Computed values

1. Sc$_3$ZrC$_2$Te$_2$ in P3m1: r²SCAN unscreened Drude plasma energy 3.01 eV, lowest unscreened intraband plasma energy over electric-field directions 1.04 eV, first (lowest) plasmon energy 0.92 eV, extent of the optically clear region above the plasmon energy 0.00 eV, fraction of incident sunlight absorbed by an opaque specimen 59 %, daylight transmission at 10 nm thickness 36 %